Simulation summary

rhombohedral Mg2Pb3S3Se2 in R-3m by PET-OMat-S (machine-learned potential) (remark: without LO-TO splitting) => highest zone-center phonon 294 cm-1